Task: estimate the r2SCAN+U result for Cs2RbMn2F7 (space group I4/mmm).
Answer: bandgap pressure coefficient α<sub>P</sub> 54.2 meV/GPa, calculated derivative of the band gap with respect to ln V -2.46 eV, calculated rate of change of the minimum vertical gap with the natural logarithm of volume -2.48 eV, slope of ln(magnetic moment) vs. ln(volume) 0.04 and K 45.3 GPa

Task: estimate the r2SCAN+rVV10 result for InIrF6 (space group C2/m).
Answer: bandgap pressure coefficient α<sub>P</sub> 3.1 meV/GPa, calculated derivative of the band gap with respect to ln V -0.12 eV, calculated rate of change of the minimum vertical gap with the natural logarithm of volume -0.12 eV and K 39.6 GPa

Task: estimate the r2SCAN+rVV10 result for HgCd2Se2S (space group Cmc21).
Answer: bandgap pressure coefficient α<sub>P</sub> 35.1 meV/GPa, calculated derivative of the band gap with respect to ln V -1.97 eV, calculated rate of change of the minimum vertical gap with the natural logarithm of volume -1.97 eV and K 56.3 GPa

Task: estimate the r2SCAN+U result for NiV<sub>2</sub>O<sub>10</sub>P<sub>2</sub> (space group P2<sub>1</sub>/c).
Answer: bandgap pressure coefficient α<sub>P</sub> -23.1 meV/GPa, calculated derivative of the band gap with respect to ln V 2.17 eV, calculated rate of change of the minimum vertical gap with the natural logarithm of volume 1.98 eV, slope of ln(magnetic moment) vs. ln(volume) 0.17 and K 93.6 GPa

Q: What does r2SCAN+rVV10 give for C<sub>34</sub>H<sub>20</sub>CaO<sub>8</sub> (space group P-1)?
A: The bandgap pressure coefficient α<sub>P</sub> is -275 meV/GPa, the calculated derivative of the band gap with respect to ln V is 1.26 eV, the calculated rate of change of the minimum vertical gap with the natural logarithm of volume is 0.38 eV and the K is 4.6 GPa.

Task: estimate the r2SCAN+rVV10 result for EuKPS<sub>4</sub> (space group Pnma).
Answer: bandgap pressure coefficient α<sub>P</sub> -28.9 meV/GPa, calculated derivative of the band gap with respect to ln V 0.66 eV, calculated rate of change of the minimum vertical gap with the natural logarithm of volume 0.72 eV, slope of ln(magnetic moment) vs. ln(volume) 0.00 and K 23.0 GPa

Task: estimate the r²SCAN result for Sn<sub>3</sub>Co<sub>2</sub>Te<sub>3</sub> (space group R-3).
Answer: bandgap pressure coefficient α<sub>P</sub> 24.2 meV/GPa, calculated derivative of the band gap with respect to ln V -1.93 eV, calculated rate of change of the minimum vertical gap with the natural logarithm of volume -2.31 eV and K 79.7 GPa

Q: What does r²SCAN give for Sr2CuSi2O7 (space group P-421m)?
A: The bandgap pressure coefficient α<sub>P</sub> is -6.6 meV/GPa, the calculated derivative of the band gap with respect to ln V is 0.63 eV, the calculated rate of change of the minimum vertical gap with the natural logarithm of volume is 0.83 eV, the slope of ln(magnetic moment) vs. ln(volume) is 0.02 and the K is 95.6 GPa.

Q: What does r²SCAN give for ReCaBa<sub>2</sub>O<sub>6</sub> (space group P-1)?
A: The bandgap pressure coefficient α<sub>P</sub> is -5.3 meV/GPa, the calculated derivative of the band gap with respect to ln V is 0.66 eV, the calculated rate of change of the minimum vertical gap with the natural logarithm of volume is 0.24 eV, the slope of ln(magnetic moment) vs. ln(volume) is 0.63 and the K is 124 GPa.

Task: estimate the r2SCAN+rVV10 result for AuSb<sub>2</sub>Xe<sub>2</sub>F<sub>12</sub> (space group P-1).
Answer: bandgap pressure coefficient α<sub>P</sub> -16.9 meV/GPa, calculated derivative of the band gap with respect to ln V 0.28 eV, calculated rate of change of the minimum vertical gap with the natural logarithm of volume 0.17 eV, slope of ln(magnetic moment) vs. ln(volume) 0.10 and K 16.3 GPa

Q: What does r2SCAN+rVV10 give for GaCd<sub>2</sub>AgSe<sub>4</sub> (space group Cm)?
A: The bandgap pressure coefficient α<sub>P</sub> is 29.7 meV/GPa, the calculated derivative of the band gap with respect to ln V is -1.51 eV, the calculated rate of change of the minimum vertical gap with the natural logarithm of volume is -1.51 eV and the K is 50.9 GPa.

Task: estimate the r²SCAN result for IrRb<sub>2</sub>F<sub>6</sub> (space group P-3m1).
Answer: bandgap pressure coefficient α<sub>P</sub> -11.3 meV/GPa, calculated derivative of the band gap with respect to ln V 0.33 eV, calculated rate of change of the minimum vertical gap with the natural logarithm of volume 0.19 eV, slope of ln(magnetic moment) vs. ln(volume) 0.03 and K 29.4 GPa

Q: What does r2SCAN+rVV10 give for ordered Cd<sub>0.5</sub>Zn<sub>0.5</sub>Te (space group R3m)?
A: The bandgap pressure coefficient α<sub>P</sub> is 66.4 meV/GPa, the calculated derivative of the band gap with respect to ln V is -3.07 eV, the calculated rate of change of the minimum vertical gap with the natural logarithm of volume is -3.07 eV and the K is 46.2 GPa.

Q: What does r2SCAN+rVV10 give for ordered Mg<sub>0.25</sub>Cd<sub>0.75</sub>Te (space group P-43m)?
A: The bandgap pressure coefficient α<sub>P</sub> is 86.2 meV/GPa, the calculated derivative of the band gap with respect to ln V is -3.59 eV, the calculated rate of change of the minimum vertical gap with the natural logarithm of volume is -3.59 eV and the K is 41.7 GPa.

Task: estimate the r²SCAN result for TiLa<sub>2</sub>CaO<sub>6</sub> (space group P2<sub>1</sub>/c).
Answer: bandgap pressure coefficient α<sub>P</sub> 13.6 meV/GPa, calculated derivative of the band gap with respect to ln V -2.04 eV, calculated rate of change of the minimum vertical gap with the natural logarithm of volume -1.61 eV and K 150 GPa

Q: What does r²SCAN give for ordered FeSe<sub>0.5</sub>S<sub>1.5</sub> (space group Pm)?
A: The bandgap pressure coefficient α<sub>P</sub> is 8.4 meV/GPa, the calculated derivative of the band gap with respect to ln V is -1.22 eV, the calculated rate of change of the minimum vertical gap with the natural logarithm of volume is -1.41 eV and the K is 146 GPa.

Q: What does r²SCAN give for SrBa<sub>2</sub>TeO<sub>6</sub> (space group R-3)?
A: The bandgap pressure coefficient α<sub>P</sub> is 80.6 meV/GPa, the calculated derivative of the band gap with respect to ln V is -8.80 eV, the calculated rate of change of the minimum vertical gap with the natural logarithm of volume is -8.96 eV and the K is 109 GPa.

Task: estimate the r²SCAN result for CaCF (space group C2/m).
Answer: bandgap pressure coefficient α<sub>P</sub> -66.2 meV/GPa, calculated derivative of the band gap with respect to ln V 4.41 eV, calculated rate of change of the minimum vertical gap with the natural logarithm of volume 3.18 eV and K 66.5 GPa

Task: estimate the r2SCAN+U result for CaV4O8 (space group C2/m).
Answer: bandgap pressure coefficient α<sub>P</sub> -27.2 meV/GPa, calculated derivative of the band gap with respect to ln V 2.21 eV, calculated rate of change of the minimum vertical gap with the natural logarithm of volume 1.49 eV, slope of ln(magnetic moment) vs. ln(volume) 0.03 and K 81.5 GPa

Task: estimate the r²SCAN result for LiLa(CN2)2 (space group P21/m).
Answer: bandgap pressure coefficient α<sub>P</sub> 10.4 meV/GPa, calculated derivative of the band gap with respect to ln V -0.85 eV and K 81.4 GPa

Task: estimate the r²SCAN result for Ti<sub>4</sub>ZrSr<sub>5</sub>O<sub>15</sub> (space group P4/mmm).
Answer: bandgap pressure coefficient α<sub>P</sub> 13.6 meV/GPa, calculated derivative of the band gap with respect to ln V -2.47 eV and K 182 GPa

Q: What does r²SCAN give for WSrBa<sub>2</sub>O<sub>6</sub> (space group C2/m)?
A: The bandgap pressure coefficient α<sub>P</sub> is 11.8 meV/GPa, the calculated derivative of the band gap with respect to ln V is -1.33 eV, the calculated rate of change of the minimum vertical gap with the natural logarithm of volume is -1.96 eV and the K is 113 GPa.

Task: estimate the r²SCAN result for indium oxide fluoride (space group Fddd).
Answer: bandgap pressure coefficient α<sub>P</sub> 42.5 meV/GPa, calculated derivative of the band gap with respect to ln V -6.73 eV, calculated rate of change of the minimum vertical gap with the natural logarithm of volume -6.73 eV and K 158 GPa

Q: What does r²SCAN give for Ga<sub>2</sub>Mg<sub>2</sub>CaN<sub>4</sub> (space group Cm)?
A: The bandgap pressure coefficient α<sub>P</sub> is 41.6 meV/GPa, the calculated derivative of the band gap with respect to ln V is -5.36 eV, the calculated rate of change of the minimum vertical gap with the natural logarithm of volume is -5.56 eV and the K is 129 GPa.